Calculated properties

PBE0 gives NaMn2FeO6 (Pnma) a cell volume of 800.8 Å³, a number of formula units Z of 8 and a volume per atom of 10.01 Å³.
LAK gives cubic gallium nitride a cell volume of 94.25 Å³ and a number of atoms in the cell of 8.
DFT-r2SCAN predicts that tetragonal GaAg₃La (I4mm, No. 107) has a cell volume (10 atoms) of 217.4 Å³ and a volume per atom of 21.74 Å³.
DFT-PBE gives TlSe-type thallium indium ditelluride a cell volume (16 atoms) of 555.3 Å³.
DFT-PBEsol predicts that ScCo2 (Fd-3m) has a cell volume of 307.0 Å³, a number of atoms in the cell of 24 and a volume per atom of 12.79 Å³.
HISS gives tetragonal Mn₂UGe₂ (I4/mmm, No. 139) (remark: doubtful) a cell volume of 198.7 Å³ and a number of formula units Z of 2.
rVV10 gives hexagonal CdPbTe₂ (P6₃mc, No. 186) a cell volume (8 atoms) of 300.3 Å³.
DFT-r2SCAN gives CsPbBr2I (Amm2) a cell volume (10 atoms) of 447.7 Å³.
r2SCAN+D3(BJ) gives YZrCu (P4/nmm) a cell volume of 133.0 Å³, a number of formula units Z of 2 and a volume per atom of 22.17 Å³.
DFT-PBEsol predicts that Zr3Te (P4/mmm) has a cell volume of 86.66 Å³, a number of atoms in the cell of 4 and a volume per atom of 21.66 Å³.
MACE-MPA-0 (machine-learned potential) predicts that MnAg8Cu2 (C2/m) has a cell volume (22 atoms) of 368.9 Å³.
DFT-r2SCAN gives tetragonal Be₂ThGe₂ (I4/mmm, No. 139) a cell volume of 166.4 Å³ and a number of formula units Z of 2.
MACE-MPA-0 (machine-learned potential) predicts that orthorhombic In₃Pb₇O₂ (Cmmm, No. 65) has a cell volume of 636.1 Å³ and a number of atoms in the cell of 24.
r2SCAN+rVV10 gives monoclinic Zr₂InS₄ (Cm, No. 8) a cell volume (Z = 2) of 345.7 Å³.
DFT-PBE predicts that trigonal HgCd₂Mg₂Se₅ (P3m1, No. 156) has a cell volume of 577.1 Å³ and a number of formula units Z of 2.
DFT-r2SCAN gives Au2Si3Bi (Cmcm) a cell volume of 527.3 Å³, a number of formula units Z of 4 and a volume per atom of 21.97 Å³.
DFT-r2SCAN gives cubic ZnRh₂Mn (Fm3̄m, No. 225) a cell volume (16 atoms) of 216.3 Å³ and a volume per atom of 13.52 Å³.
DFT-PBEsol gives monoclinic nickel pyrovanadate (C2/c, No. 15) (remark: not the ground state) a cell volume of 562.8 Å³ and a number of formula units Z of 4.
DFT-PBEsol gives rhombohedral SnIn₃Cu₈ (R3m, No. 160) a cell volume (hexagonal axes) of 524.5 Å³ and a number of formula units Z of 3.
DFT-r2SCAN predicts that trigonal ThCdBr₆ (P3̄1c, No. 163) has a cell volume (16 atoms) of 587.2 Å³ and a volume per atom of 36.70 Å³.
DFT-r2SCAN gives orthorhombic Mo₂ThGe₂ (Imma, No. 74) a cell volume (Z = 4) of 401.2 Å³ and a volume per atom of 20.06 Å³.
vdW-DF-cx gives LiTaIrIn (F-43m) a cell volume of 252.2 Å³ and a number of formula units Z of 4.
vdW-DF3-opt2 predicts that monoclinic Er₂Cl₃ (C2/m, No. 12) has a cell volume (Z = 4) of 487.2 Å³.
DFT-PBEsol predicts that tetragonal SnSrK₂S₄ (I4̄2m, No. 121) has a cell volume of 416.9 Å³ and a number of formula units Z of 2.